DFT results

- Cu3Au(111) on KCl(110) (rock salt structure): r2SCAN+rVV10 spacing 2.75 Å
- double perovskite La2NiMnO6 (space group P21/c, #14): r2SCAN+U volume 12 Å³/atom
- Ti2Ni2GeSi (space group P4mm): MACE-MPA-0 (machine-learned potential) lowest optical phonon at the zone centre (negative if imaginary) 137.6 cm⁻¹
- Ag2CdGeS4 (space group I-42m, #121): r2SCAN+SOC (remark: The undoped crystal's own electrons and holes change the coefficient by 10 μV/K or more up to 10¹⁸ per cm³ at 900 K, and the second set's often at heavier doping and lower temperature too. Those values hang on the gap, and on giving electrons and holes the same relaxation time. r2SCAN usually makes a gap too narrow. HSE06 gives these bands a gap of 1.63 eV) undoped Seebeck coefficient (a, 600 K) -575 μV/K, undoped Seebeck coefficient (a, 900 K) -383 μV/K, undoped Seebeck coefficient (c, 600 K) -596 μV/K, undoped Seebeck coefficient (c, 900 K) -417 μV/K